Compound  Symmetry  System  Method  n(0) (IPA)  Independent-particle birefringence Δn in the long-wavelength limit
ZnInGaSe4  I-4, #82  gap: own, wavelength: 589, thickness: 500  r²SCAN with independent particles and r²SCANh's gap, at long wavelengths  2.53  0.003